Calculations on the (010) surface plane of LaAsS (Pnma) (3.9 Å slab) with PET-OMat-S (machine-learned potential) yield a surface formation energy of 0.57 J/m2.